{"formula": "C7H8ClNOZn", "sg": "P212121, #19", "xc": "r2SCAN+rVV10", "effective hole mass parallel to a [m_e]": 11, "hole effective mass along the b axis [m_e]": 20}